DFT results

With r²SCAN, we obtain for TbFe6Ge6 [Cmcm, orthorhombic] a bulk modulus of 129 GPa.

With r²SCAN, we obtain for GdFe2B2 [I4/mmm, tetragonal] a bulk modulus of 139 GPa.